First-principles data

Formula; Space group; Functional; Result
Mn₂Ni₃Ga(101̄3); P6₃/mmc, hexagonal; r²SCAN; "adsorption energy E_ads of O at the r2SCAN level -0.80 eV; adsorption energy E_ads of C at the r2SCAN level 1.81 eV; E_ads(C) − E_ads(O) (r2SCAN) 2.61 eV"
Fe₃PtB₂(101); P1̄, triclinic; r²SCAN; adsorption energy E_ads of O at the r2SCAN level -0.77 eV